Computed values

[r2SCAN+rVV10] C15H9BrN2O [P-1]: electron density of states mass = 6.3 m_e, effective density of conduction states at 300 K = 3.9e+20 per cm³, distance to the next conduction band = 0.09 eV, hole mass = 6.6 m_e, hole density of states mass = 9.0 m_e, effective density of valence states at 300 K = 6.8e+20 per cm³
[PBEsol+D3] Rb2SrF2I2 [I4/mmm]: hole mass (harmonic mean over directions) = 0.970 m_e, shear modulus (Hill average) = 14.72 GPa, Young's modulus (Hill average) = 36.89 GPa, elastic constant C11 = 58.97 GPa, elastic constant C12 = 23.69 GPa
[r²SCAN] ZnScInF6 [P312]: electron density of states mass = 0.69 m_e, effective density of conduction states at 300 K = 1.4e+19 per cm³, distance to the next conduction band = 0.54 eV, hole mass = 2.2 m_e, hole density of states mass = 3.2 m_e, effective density of valence states at 300 K = 1.4e+20 per cm³
[r²SCAN] PtCuAg2 [P4mm] (remark: metallic, and in good metals electrons carry most of the heat): electronic thermal conductivity by Wiedemann Franz at 300 K = 200 W/(m K), bulk over shear modulus = 3.25, longitudinal sound speed = 3.97 km/s, transverse sound speed = 1.85 km/s, mean sound speed = 2.09 km/s, Debye temperature = 250 K, minimum lattice thermal conductivity = 0.69 W/(m K)
[r²SCAN] Nb7B6C3 [Cmmm]: mean interband ε2 from 800 to 2500 nm = 36
[r²SCAN] Sc6Sb5Te [C2/m]: density = 5.47 g/cm³, energy above competing phases = -3 meV/atom, cohesive energy = 4.44 eV/atom, states at Fermi level = 0.23 per eV per atom
[r2SCAN+rVV10] RbInZrBr6 [P-31c]: calculated band gap = 2.32 eV
[r2SCAN+rVV10] Gd6Zn23 [Fm-3m]: shear modulus = 47 GPa, Young's modulus = 120 GPa
[r2SCAN+U] TiV15O24 [P1]: magnetic moment = 0.12 μB/atom
[r2SCAN+rVV10] FrPtSb [P2_1/c]: formation energy = -0.53 eV/atom
[r²SCAN] LiBe2AlGe4S8Cl8 [Cc]: volume = 25.3 Å³/atom
[r²SCAN] LaYO3 [Ibca]: rms displacement at 298 K (O, a) = 0.084 Å, rms displacement at 298 K (O, b) = 0.083 Å, rms displacement at 298 K (O, c) = 0.084 Å
[r²SCAN] Mn5Co6Ga [Cmmm]: formation energy = -0.18 eV/atom
[r2SCAN + SOC] Hg2BeTe3 [Cmc2_1] (remark: The undoped crystal's own electrons and holes change the coefficient by 10 μV/K or more up to 10¹⁸ per cm³ at 900 K, and the second set's often at heavier doping and lower temperature too. Those values hang on the gap, and on giving electrons and holes the same relaxation time. r2SCAN usually makes a gap too narrow. HSE06 gives these bands a gap of 0.93 eV): undoped Seebeck coefficient (a, 300 K) = -420 μV/K, undoped Seebeck coefficient (a, 600 K) = -292 μV/K, undoped Seebeck coefficient (a, 900 K) = -233 μV/K, undoped Seebeck coefficient (b, 300 K) = -643 μV/K, undoped Seebeck coefficient (b, 600 K) = -369 μV/K, undoped Seebeck coefficient (b, 900 K) = -278 μV/K
[r²SCAN] Ru4Ga3Ge [Pmmm]: magnetic moment = 0.00 μB/atom
[LDA+U] C20H14MnO10 [P-1]: magnetic moment = 0.11 μB/atom
[r2SCAN+rVV10] film of AgBr(111) on TlBiS2(0001): work of separation = 0.67 J/m², shortest distance across = 2.76 Å, interface dipole = 1.85 eV
[r²SCAN] Mg2TaPt3Sb3 [Cc]: mean Bader charge (Mg) = 1.65 e, mean Bader charge (Ta) = 1.61 e, mean Bader charge (Pt) = -1.68 e, mean Bader charge (Sb) = 0.05 e
[r2SCAN with HSE06 band edges] valentinite (diantimony trioxide), magnesium incorporated on the antimony sublattice (remark: further charges may be stable): unpaired electrons (charge 0) = 1, unpaired electrons (charge -1) = 0.00
[HSE06] AlB2P3 [P3m1]: volume = 14.3 Å³/atom
[r2SCAN+U] Tl2PbNpI8 [P2/m]: electrons per atom (filled shells, Tl 6s) = 2.0, band centre from the valence band top (filled shells, Tl 6s) = -4.12 eV, electrons per atom (filled shells, Tl 6p) = 0.9, electrons per atom (filled shells, Pb 6s) = 2.0, band centre from the valence band top (filled shells, Pb 6s) = -7.28 eV, electrons per atom (filled shells, Pb 6p) = 1.5
[r2SCAN+U] Ag2NiRhO4 [P2/m]: electrons per atom (filled shells, Ag 4d) = 9.7, band centre from the Fermi level (filled shells, Ag 4d) = -3.72 eV, electrons per atom (filled shells, Ni 3d) = 8.2, band centre from the Fermi level (filled shells, Ni 3d) = -3.24 eV, electrons per atom (filled shells, Rh 4d) = 7.1, band centre from the Fermi level (filled shells, Rh 4d) = -2.88 eV
[r²SCAN] Mg5PdZn2 [I4/mcm]: shear modulus = 26.1 GPa, Young's modulus = 68.1 GPa, Poisson ratio = 0.30, density = 4.00 g/cm³, hydrostatic bulk modulus = 56.8 GPa, universal anisotropy index = 0.81
[r2SCAN+rVV10] BiCdSe2I [C2/m]: gap slope with pressure = 32.7 meV/GPa, calculated gap slope with log volume = -1.19 eV, calculated least direct gap slope with log volume = -1.38 eV, hydrostatic bulk modulus = 36.4 GPa
[r2SCAN+U] LaAg2CuF8 [P-1]: nearest neighbours (Cu–F) = 1.86 Å, nearest neighbours (Ag–F) = 2.20 Å, nearest neighbours (La–F) = 2.38 Å
[r²SCAN] Sr2TbInS5 [Cmc2_1] (remark: 4f levels left out): energy above hull = 13 meV/atom, density = 4.58 g/cm³
[PBEsol] LaLuNb2O8 [Cm], -2% biaxial strain in the (001) plane (remark: without LO-TO splitting): highest zone-center phonon = 847 cm-1
[LDA] YIn5O9 [Cm]: calculated band gap = 1.22 eV
[DD-RSH-CAM] CaY2ZrO6 [R3], lithium incorporated on the calcium sublattice: transition level above valence band (+1/0) = 1.90 eV, transition level below conduction band (+1/0) = 5.68 eV, transition level above valence band (0/-1) = 1.96 eV, transition level below conduction band (0/-1) = 5.62 eV
[r²SCAN] Ba4SrF10(120) [I4/m], terminated by Ba4SrF10 over Ba4SrF10: outer atoms move out from slab middle (F) = -0.06 Å, outer atoms move out from slab middle (Ba) = -0.11 Å, outer atoms move out from slab middle (Sr) = -0.27 Å
[r2SCAN + SOC] Sr(BH4)2 [Pbcn], electrons: Seebeck coefficient at 900 K (doping 1e+18 per cm³) = -727 μV/K, Seebeck coefficient at 900 K (doping 1e+19 per cm³) = -529 μV/K, Seebeck coefficient at 900 K (doping 1e+20 per cm³) = -332 μV/K, Seebeck coefficient at 900 K (doping 1e+21 per cm³) = -147 μV/K
[r2SCAN+rVV10] Cu2TcCl6 [R-3]: electron mass (in the ab plane) = 2.7 m_e, electron mass (along c) = 7.0 m_e